Co₄Zn in I4/m, #87 by DFT (r2SCAN) → unit-cell edge length a 5.624 angstrom, cell length c 3.556 angstrom, calculated density 8.889 g/cm^3, mean nearest-neighbour distance 2.473 angstrom, minimum first-shell coordination distance d_min of Zn 2.519 angstrom, d_max from Zn to its first coordination shell 2.535 angstrom
Sc4SbSeBr4 in P3m1 by r2SCAN, for the best-conducting or the mean polarisation → interband onset energy (interband ε₂ = 1, best-conducting or average polarisation) 0.33 eV
Y₃Au₂Ag₃ in P31m, #157, neutral Y vacancy defect (Vac_Y), 24-atom cell, chemical potentials of the pure elements by DFT (r2SCAN) → formation energy 2.84 eV
Zr₄Ir₃Pd in Pm, #6 by DFT (r2SCAN) (remark: metallic, and in good metals electrons carry most of the heat) → Pugh's ratio B/G 3.84, longitudinal sound velocity 4.39 km s⁻¹, transverse sound velocity 1.93 km s⁻¹, mean sound velocity vm 2.18 km s⁻¹, Debye characteristic temperature 245 K, minimum lattice thermal conductivity 0.66 W/mK
Sc3PtAl3Sn2 in P-62m by DFT (r2SCAN) → 3d orbital population per Sc atom (occupied states) 1.9, centre of gravity of the occupied Sc 3d states with respect to the Fermi energy -2.23 eV, 5d orbital population per Pt atom (occupied states) 9.0, centre of gravity of the occupied Pt 5d states with respect to the Fermi energy -4.71 eV, 3p orbital population per Al atom (occupied states) 2.3, centre of gravity of the occupied Al 3p states with respect to the Fermi energy -4.10 eV
Na₂TiSb₂S₆ in C2/m, #12 by DFT (r2SCAN) → minimum Ti–S interatomic distance 2.44 angstrom, minimum Sb–S interatomic distance 2.66 angstrom, minimum Na–S interatomic distance 2.86 angstrom
Rb₃Ce₂HgS₆ in C2/m, #12 by r2SCAN+rVV10 → E_form -1.62 eV per atom
Y₂Ga₅ in C2/m, #12 by DFT (r2SCAN) → 4d orbital population per Y atom (occupied states) 2.1, centre of gravity of the occupied Y 4d states with respect to the Fermi energy -2.26 eV, 4s orbital population per Ga atom (occupied states) 1.0, centre of gravity of the occupied Ga 4s states with respect to the Fermi energy -7.25 eV, 4p orbital population per Ga atom (occupied states) 2.3, centre of gravity of the occupied Ga 4p states with respect to the Fermi energy -3.35 eV
Ti₀.₅₁Mg₀.₄₉O₁.₅₁ glass by r2SCAN+rVV10 (remark: a learned potential made the glass) → harmonic lattice specific heat CV at 100 K 0.254 J g⁻¹ K⁻¹, harmonic lattice specific heat CV at 150 K 0.428 J g⁻¹ K⁻¹, harmonic lattice specific heat CV at 200 K 0.569 J g⁻¹ K⁻¹, harmonic lattice specific heat CV at 250 K 0.675 J g⁻¹ K⁻¹, harmonic lattice specific heat CV at room temperature 0.753 J g⁻¹ K⁻¹, harmonic lattice specific heat CV at 400 K 0.853 J g⁻¹ K⁻¹
TaVRuGa in F4̄3m, #216 by DFT (r2SCAN) → average Bader charge of Ta 0.80 e, average Bader charge of V 0.69 e, average Bader charge of Ru -1.36 e, average Bader charge of Ga -0.13 e
Nb₃In in P4/mmm, #123 by DFT (r2SCAN) → elastic stiffness coefficient c33 193.0 GPa, elastic stiffness coefficient c44 66.37 GPa, Poisson's ratio (Hill) 0.321, vL (polycrystal) 5.157 km s⁻¹, shear sound speed (polycrystalline) 2.646 km s⁻¹, Debye temperature derived from elastic moduli 331.5 K
Li₄CoMnO₆ in C2, #5 by r2SCAN+U → atomic volume 8.1 Å³ per atom
BaSrTi₂O₆ (BST 50/50) in Pmm2, #25, superlattice, 2/2 stacking by DFT (PBEsol) → calculated density 5.651 g/cm^3, mean nearest-neighbour distance 2.068 angstrom, unit-cell edge length a 3.926 angstrom, lattice constant b 5.584 angstrom, cell length c 11.17 angstrom, mean separation ⟨d⟩ between barium and its 12 closest neighbors 2.806 angstrom
Sc₂Zr₃ in R3̄m, #166 by DFT (r2SCAN) → Sc 3d projected DOS at the Fermi level (states/eV per Sc atom) 1.03, Zr 4d projected DOS at the Fermi level (states/eV per Zr atom) 1.28
Mn₂RhN in R3̄m, #166 by DFT (r2SCAN) → plasma energy 4.02 eV, rms electron group velocity at EF 3.80 ×10⁵ m/s, electrical resistivity times electron MFP 12.5 ×10⁻¹⁶ Ω m², ωp,min 3.49 eV, maximum plasma frequency 4.26 eV, electrical resistivity times electron mean free path (ρ·λ) for transport along the best axis 11.6 ×10⁻¹⁶ Ω m²
F4̄3m CuBr(110)/F4̄3m ZnS(110) stack by r2SCAN+rVV10 with dielectric-dependent hybrid r2SCAN band edges (remark: not checked against measurements) → valence band offset ΔEv (positive if lower in the substrate) 0.99 eV, conduction band offset ΔEc (positive if lower in the substrate) -0.29 eV
BaSb₂F₁₂ (barium hexafluoroantimonate) in P1̄, #2, (11̄1) surface, outermost layer F, subsurface F and F by r2SCAN+rVV10 → E_surf 0.25 J/m2
YU₂N₂S₃ in I4/mmm, #139 by DFT (r2SCAN) → E_form -2.00 eV per atom
TlMoBr5 in P-1 by r2SCAN+U+rVV10 → total magnetic moment per atom 0.29 μ_B/atom
La2(SeO4)3 in R-3c by DFT (r2SCAN) → high-frequency dielectric constant 2.42, ε0 − ε∞ 4.14, index of refraction (n) 1.56, optical birefringence 0.020, reflectivity below the band gap 0.047, αel 28.7 Å³ per formula unit
AuGeTe₃ in C2/m, #12 by r2SCAN+rVV10 → λ at the reflectance dip 400 nm, dip reflectivity R_dip 35 %
CaNi₂(AsO₄)₂ in R3̄, #148 by r2SCAN+U → atomic volume 11.5 Å³ per atom
TiNiCu in I4mm, #107 by DFT (r2SCAN) → CIELAB lightness L* 77, a* (CIELAB colour) 1, CIELAB b* -7, chroma in the CIE L*a*b* colour space 7
CaLa₆Mg in C2/m, #12 by DFT (r2SCAN) → 44 component of the elastic stiffness tensor in Voigt notation 21.6 GPa, 55 component of the elastic stiffness tensor in Voigt notation 12.4 GPa, 66 component of the elastic stiffness tensor in Voigt notation 19.5 GPa, 15 component of the elastic stiffness tensor in Voigt notation -6.1 GPa, 25 component of the elastic stiffness tensor in Voigt notation -1.4 GPa, 35 component of the elastic stiffness tensor in Voigt notation 6.0 GPa